First-principles data

* hexagonal-diamond Ge in P6₃/mmc: PET-OMat-S (machine-learned potential) unit cell volume 95.84 Å³, number of atoms in the cell 4
* CaNi8Zn11Ge4 in Imm2: r2SCAN+rVV10 volume of the conventional unit cell 640.8 Å³, number of atoms in the cell 48, volume per atom 13.35 Å³